DFT results

Crystal, Symmetry, Theory, Magnetization M [μB/atom]
La2Mn3FeGe4, P-4m2, DFT (r2SCAN), 0.00